We ran r²SCAN+rVV10 on Cu2MnSnTe4 (I-42m) and found that its magnetic moment is 0.00 μB/atom.

We ran r²SCAN+rVV10 on wurtzite-stannite Cu2MgSiS4(010)/enargite-type Cu3PSe4(010) and found that its work of separation is 0.77 J/m², its shortest distance across is 2.30 Å and its interface dipole is -0.15 eV.

We ran r2SCAN meta-GGA on Al4Ba7Ge9 (Fmm2) and found that its mean Bader charge (Ba) is 1.22 e, its mean Bader charge (Al) is 1.24 e and its mean Bader charge (Ge) is -1.50 e.

We ran r²SCAN + SOC on CaCo4O8 (C2/m) and found that its magnetic anisotropy constant is 0.080 MJ/m³ and its magnetic anisotropy energy is 0.037 meV per magnetic atom.

When I5K2Mn (I4mm) is calculated with vdW-DF (remark: doubtful: it includes the strain energy of another functional's geometry), the formation energy is -1.29 eV/atom.

We ran r²SCAN shifted to the HSE06 gap on spurrite (CCa5O11Si2) and found that its refractive index at long wavelengths is 1.68, its electronic permittivity is 2.81, its refractive index at 589 nm is 1.69, its birefringence at long wavelengths is 0.040, its birefringence at 589 nm is 0.042 and its Abbe number is 61. Experiment gives it a refractive index of 1.674 (spurrite, single crystal, at 589 nm) and a size of the birefringence of 0.039 (spurrite, single crystal, at 589 nm).

We ran r2SCAN meta-GGA on SrPaNbO6 (P-31c) and found that its electron effective mass is 11.00 m_e.

When As2Au3Na2Rb (R-3m) is calculated with r²SCAN+rVV10, the bulk modulus is 36 GPa.

When NbMoMn4 (F-43m) is calculated with r2SCAN meta-GGA, the elastic constant (C11) is 230 GPa, the elastic constant (C12) is 60.1 GPa and the elastic constant (C44) is 80.8 GPa.

When AlO6Y3 (Cmc21) is calculated with r2SCAN meta-GGA, the formation energy is -3.74 eV/atom.

When Ca3ScSe4 (Cmmm) is calculated with r2SCAN meta-GGA, the computed band gap is 0.00 eV.

We ran r²SCAN+rVV10 on KCaLaCl6 (P-31c) and found that its nearest neighbours (Ca–Cl) is 2.73 Å, its nearest neighbours (La–Cl) is 2.79 Å and its nearest neighbours (K–Cl) is 3.11 Å.

When Na4Au2PAs (Amm2) is calculated with GGA-PBEsol, the lowest optical phonon at the zone centre (negative if imaginary) is 47.54 cm⁻¹.

We ran BEEF-vdW on C2HgN2S2 (P21/c) (in the C2HgN2Se2 lattice) and found that its computed smallest direct gap is 2.442 eV.

We ran r²SCAN with HSE06 band edges on Ni substituting for Al in Al2GeO6Sr (C2/c) and found that its zero phonon line (hole capture at charge -1) is 3.02 eV, its relaxation energy (hole capture at charge -1) is 1.15 eV, its mean phonon energy (hole capture at charge -1) is 68 meV, its lower bound on the Huang Rhys factor (hole capture at charge -1) is 16.7, its classical barrier to nonradiative capture (hole capture at charge -1) is 0.77 eV and its emission peak if radiative (hole capture at charge -1) is 1.88 eV.

When half-Heusler AsLiMg is calculated with r2SCAN meta-GGA, the formation energy is -0.89 eV/atom.